Task: estimate the r2SCAN result for tetragonal Al7Ta8 in P4_2/mnm, No. 136.
Answer: Im ε_inter at ħω = 0.5 eV 95, Im ε_inter at ħω = 0.75 eV 59, Im ε_inter at ħω = 1 eV 46, Im ε_inter at ħω = 1.25 eV 40, Im ε_inter at ħω = 1.5 eV 35 and Im ε_inter at ħω = 2 eV 25